Simulation summary

Task: estimate the r²SCAN result for monoclinic As2CCa5 (P21/c).
Answer: unit cell volume 813.8 Å³, number of atoms in the cell 32 and volume per atom 25.43 Å³

Task: estimate the r²SCAN result for tetragonal NTaW (P4/nmm).
Answer: unit cell volume 74.87 Å³ and number of atoms in the cell 6

Q: What does r²SCAN give for BaAuTl2Bi (Cmcm)?
A: The unit cell volume (20 atoms) is 641.0 Å³ and the volume per atom is 32.05 Å³.

Task: estimate the PET-MAD-S 1.6 (machine-learned potential) result for Pb2Zn3SeTe4 (Imm2).
Answer: unit cell volume 671.4 Å³ and number of atoms in the cell 20

Task: estimate the DFT-LDA result for orthorhombic Co4SSe3 (Pmn21).
Answer: unit cell volume 240.6 Å³, number of atoms in the cell 16 and volume per atom 15.04 Å³

Task: estimate the GGA-PBE result for cubic MgMnN2 (Fd-3m).
Answer: unit cell volume (64 atoms) 587.5 Å³

Task: estimate the r²SCAN+rVV10 result for tetragonal barium hafnium sulfide (I4/mcm).
Answer: unit cell volume (20 atoms) 486.2 Å³ and volume per atom 24.31 Å³

Task: estimate the r²SCAN result for orthorhombic Li2N4ReW (Pmma).
Answer: unit cell volume (Z = 2) 150.1 Å³

Task: estimate the r²SCAN result for tetragonal IrOsTi3 (P4/mmm).
Answer: unit cell volume 299.6 Å³, number of atoms in the cell 20 and volume per atom 14.98 Å³

Q: What does GGA-PBEsol give for β-Cu4Ti?
A: The unit cell volume (20 atoms) is 243.2 Å³.

Q: What does DFT-LDA give for rhombohedral GeIrSr2 (R3m)?
A: The unit cell volume (hexagonal axes) is 365.1 Å³ and the number of formula units Z is 3.

Task: estimate the r²SCANh result for trigonal AcO6ScTe (P312).
Answer: unit cell volume (Z = 1) 131.9 Å³ and volume per atom 14.65 Å³

Q: What does r²SCAN give for tetragonal B2C2Sm (P4/mbm)?
A: The unit cell volume (10 atoms) is 110.7 Å³.

Task: estimate the PET-OMat-S (machine-learned potential) result for rhombohedral Br6Na2PbSr (R3).
Answer: unit cell volume (hexagonal axes) 1047 Å³ and number of formula units Z 3

Task: estimate the r²SCAN result for orthorhombic Nb4Ta4Ti (Fmmm).
Answer: unit cell volume (Z = 4) 645.2 Å³ and volume per atom 17.92 Å³

Q: What does DFT-LDA give for orthorhombic CGe2Si2Sn (Imm2)?
A: The unit cell volume is 223.0 Å³, the number of atoms in the cell is 12 and the volume per atom is 18.58 Å³.

Task: estimate the PET-OMat-S (machine-learned potential) result for GeTe (F-43m).
Answer: unit cell volume 311.4 Å³ and number of atoms in the cell 8

Q: What does GGA-PBEsol give for rhombohedral AgCrTe2 (R-3m)?
A: The unit cell volume (hexagonal axes) is 326.2 Å³ and the number of formula units Z is 3.

Task: estimate the r²SCAN result for SrTiPt2In (I-4m2).
Answer: unit cell volume (Z = 2) 216.7 Å³

Q: What does r²SCAN+rVV10 give for hexagonal RhTe3Zr3 (P63/m)?
A: The unit cell volume (Z = 2) is 407.5 Å³.

Q: What does r²SCAN+rVV10 give for cubic LaSn (Pm-3m)?
A: The unit cell volume (2 atoms) is 61.83 Å³.

Q: What does r²SCAN give for CaAu4Cd2 (I4/mmm)?
A: The unit cell volume (14 atoms) is 284.3 Å³ and the volume per atom is 20.31 Å³.

Q: What does HSE give for orthorhombic FeGe4Pd2RuSr2 (C222) (remark: doubtful: the cell isn't fully relaxed)?
A: The unit cell volume is 389.7 Å³ and the number of atoms in the cell is 20.

Task: estimate the PET-OMat-S (machine-learned potential) result for monoclinic GaN2Sc (C2/m).
Answer: unit cell volume 172.1 Å³ and number of formula units Z 4